We ran r2SCAN on La4CoNi in P21/m and found that its stiffness matrix element C46 is 3.3 GPa.
We ran r2SCAN on the neutral Ti vacancy (site 3 of 3) in Ti3VWC5 in R3m (40-atom simulation cell) (remark: doubtful: the average over energy may be far from the value at the Fermi level itself, and can even change the other way) and found that its density of states within about 0.4 eV of the Fermi energy is 0.303 states/eV per atom.
We ran r2SCAN+U on Sr2BiCrO6 in C2/m and found that its energy above the convex hull is 83 meV/atom, its theoretical density is 6.78 g/cm^3 and its formation energy with SOC is -2.283 eV/atom.
When ZnMnTe2 in R3m is calculated with r2SCAN+rVV10 shifted to the HSE06 gap, the long-wavelength limit of the optical refractive index n∞ is 2.65, the ε∞ is 7.04, the n at 589 nm is 2.94, the long-wavelength birefringence is 0.031, the birefringence Δn at 589 nm is 0.049 and the direct absorption onset at α = 1 μm⁻¹ is 2.46 eV.
We ran r2SCAN+rVV10 on LiSn(NH2)3 in P2_1/c and found that its stiffness matrix element C11 is 24.0 GPa, its stiffness matrix element C12 is 14.6 GPa, its stiffness matrix element C13 is 11.5 GPa, its stiffness matrix element C22 is 18.8 GPa, its stiffness matrix element C23 is 9.0 GPa and its stiffness matrix element C33 is 15.5 GPa.
We ran r2SCAN on TbZn2PN4 in I-42m and found that its ΔEf is -0.91 eV/atom.
When Sc2PdSn2 in C2/m is calculated with r2SCAN, the net spin moment with SOC is 0.33 μB per formula unit.
When the (110) face of FePt2TaO8 in Immm is calculated with r2SCAN+U, the E_surf is 1.60 J/m².
When Na2Cd3Si3O10 in C2/c is calculated with r2SCAN, the Si–O nearest-neighbor distance is 1.61 Å, the Cd–O nearest-neighbor distance is 2.22 Å and the Na–O nearest-neighbor distance is 2.32 Å.
When Ba3MgRh2O9 in P6_3/mmc is calculated with r2SCAN, the stiffness matrix element C11 is 206 GPa, the stiffness matrix element C12 is 74.7 GPa, the stiffness matrix element C13 is 70.4 GPa, the stiffness matrix element C33 is 207 GPa and the stiffness matrix element C44 is 41.8 GPa.
When La2Ir2Ga3 in C2/m is calculated with optB88-vdW, the ΔEf is -0.68 eV/atom.
We ran r2SCAN on BeGa2SiN4 in I-42m and found that its theoretical density is 4.92 g/cm^3, its E_compound − E_competing phases is 52 meV/atom and its atomisation energy per atom is 5.14 eV/atom.
We ran r2SCAN+rVV10 on Rb2Cd2Te2S in C2/m and found that its me* along b is 0.20 m_e, its me* (8° from a*) is 0.27 m_e and its effective mass of electrons at an angle of 8° to the crystallographic c axis is 0.47 m_e.
We ran r2SCAN+rVV10 on Ba3Au4Sb4 in Immm and found that its ε2 at 0.5 eV excluding the intraband (Drude) term is 47, its ε2 at 0.75 eV excluding the intraband (Drude) term is 22, its ε2 at 1 eV excluding the intraband (Drude) term is 13, its ε2 at 1.25 eV excluding the intraband (Drude) term is 14, its ε2 at 1.5 eV excluding the intraband (Drude) term is 13 and its ε2 at 2 eV excluding the intraband (Drude) term is 12.
We ran r2SCAN on Ru7RhSi8 in Pm-3m and found that its K0 is 274 GPa.
We ran r2SCAN + SOC on Fr3HI2 in P-3m1 and found that its valence-band spin splitting Δv is 0.00 meV, its spin-splitting parameter α of the valence band is 0.00 eV Å, its spin-splitting energy ΔE (CB) is 0.00 meV and its spin-splitting coefficient αCB is 0.00 eV Å.